When FeScTeO6 (P42nm) is calculated with r2SCAN+U, the enthalpy of formation is -2.1 eV atom⁻¹.
We ran r2SCAN on CaLaPd2As2 (P-3m1) (uniaxial [11-20] strain of +3.6%) and found that its atomic volume is 22 Å3/atom.
When La4Zn5P (P-1) is calculated with r2SCAN (remark: the magnetic order is undecided), the magnetic moment is 0.0 Bohr magnetons per atom.
When Cu5Si2 (Cmcm) is calculated with r2SCAN, the Ep,mid/Ep,max of the three principal plasma energies is 0.95, the solar absorptance αs (flat surface) is 21 %, the visible light transmittance of a film 200 nm thick is 0.00 %, the plasmonic FOM (−Re ε/Im ε) at 555 nm is 1.59, the optical reflectivity at a wavelength of 555 nm is 68 % and the ΔR between polarizations at 555 nm is 36 points.
When TiV2C3 (C2/m) is calculated with r2SCAN, the intraband plasma frequency is 4.46 eV, the square root of the mean-square Fermi velocity is 3.94 ×10⁵ m/s, the product of resistivity and mean free path is 10.4 ×10⁻¹⁶ Ω m², the lowest plasma frequency ωp is 4.23 eV, the maximum Drude plasma frequency is 4.86 eV and the resistivity–mean free path product along the best axis is 8.79 ×10⁻¹⁶ Ω m².
We ran r2SCAN on CeCoGa (C2/m) and found that its bulk elastic modulus is 91 GPa.
We ran r2SCAN on Ta2Ni3Pd4 (C2/m) and found that its wavelength of the dip in reflectivity is 630 nm and its minimum reflectance of the dip is 55 %.
When RbPtTeO6 (P312) is calculated with r2SCAN, the Te 5p electron count per atom (filled states) is 1.3, the occupied Te 5p band center relative to the Fermi level is -5.73 eV, the O 2p electron count per atom (filled states) is 4.9 and the occupied O 2p band center relative to the Fermi level is -3.15 eV.
When FeSeS (P2/m) is calculated with r2SCAN, the valence-band separation Ev1 − Ev2 is 0.24 eV.
When a rubidium vacancy defect in NZP-type RbZr2(PO4)3 (growth conditions giving the lowest defect formation energy) is calculated with r2SCAN with HSE06 band edges (remark: further charges may be stable), the formation energy in the 0 charge state with the Fermi level at the valence band maximum is 1.41 eV and the formation energy in the -1 charge state with the Fermi level at the valence band maximum is 2.61 eV.
When VPt3Se6Te2 (P3m1) is calculated with PBEsol+DMFT, the largest lasting magnetic moment of any d shell in the paramagnetic regime is 2.117 μ_B and the maximum equal-time d-shell moment is 2.518 μ_B.
When free holes in Sr10(PO4)6S (P-3) is calculated with r2SCAN + spin-orbit coupling (remark: The holes are so heavy that they may hop rather than move in bands, which the calculation assumes), the S at carrier concentration 1e+18 cm⁻³ and T = 300 K is 730 uV/K, the S at carrier concentration 1e+19 cm⁻³ and T = 300 K is 531 uV/K, the S at carrier concentration 1e+20 cm⁻³ and T = 300 K is 333 uV/K and the S at carrier concentration 1e+21 cm⁻³ and T = 300 K is 130 uV/K.
We ran r2SCAN+U on FeCrF6 (R-3) and found that its enthalpy of formation is -2.8 eV atom⁻¹.
When MnCo (Pm-3m) (uniaxial [001] strain of +3%) is calculated with MS1, the atomic volume is 11 Å3/atom.
When Zr2NbAl (P4/mmm) is calculated with r2SCAN, the Im ε_inter at ħω = 0.5 eV is 53, the Im ε_inter at ħω = 0.75 eV is 37, the Im ε_inter at ħω = 1 eV is 28, the Im ε_inter at ħω = 1.25 eV is 24, the Im ε_inter at ħω = 1.5 eV is 23 and the Im ε_inter at ħω = 2 eV is 20.
We ran r2SCAN + spin-orbit coupling on free holes in CuAlTeS (I212121) (remark: The undoped crystal's own electrons and holes change the coefficient by 10 μV/K or more up to 10¹⁸ per cm³ at 900 K, and the second set's often at heavier doping and lower temperature too. Those values hang on the gap, and on giving electrons and holes the same relaxation time. r2SCAN usually makes a gap too narrow. HSE06 gives these bands a gap of 1.65 eV) and found that its S at carrier concentration 1e+18 cm⁻³ and T = 300 K is 483 uV/K, its S at carrier concentration 1e+19 cm⁻³ and T = 300 K is 302 uV/K, its S at carrier concentration 1e+20 cm⁻³ and T = 300 K is 199 uV/K and its S at carrier concentration 1e+21 cm⁻³ and T = 300 K is 114 uV/K.
We ran r2SCAN on Mg2ZnAl3 (Cm) and found that its enthalpy of formation is 0.0 eV atom⁻¹.
When LaMg3Sb3 (R-3) is calculated with r2SCAN+rVV10, the root-mean-square displacement of La along one axis at 298 K is 0.097 Å, the root-mean-square displacement of Mg along one axis at 298 K is 0.115 Å and the root-mean-square displacement of Sb along one axis at 298 K is 0.101 Å.
When ScZrInGa (P4mm) is calculated with r2SCAN, the net magnetization is 0.084 T and the degree of spin polarisation at the Fermi energy is 28 %.
When YbNi2H6 (P6/mmm) is calculated with r2SCAN, the theoretical bandgap energy is 0.0 eV.
We ran PBEsol on ZrNb3C2N2(110) (P4/mmm) (11.1 Å slab) and found that its γ_surf is 1.5 J m⁻².
When Sr2Ir5Ga4 (Fmmm) is calculated with r2SCAN, the (ρλ)_max (worst transport axis) is 35.5 ×10⁻¹⁶ Ω m².
We ran revTPSS on Cs2CdGe3S8 (P212121) and found that its theoretical bandgap energy is 2.6 eV. Experiment gives Cs2CdGe3S8 (P212121) a band gap of 3.38 eV (orthorhombic).
When Ir4Ga5Al6 (R3) is calculated with r2SCAN, the magnetic moment is 0.0 Bohr magnetons per atom.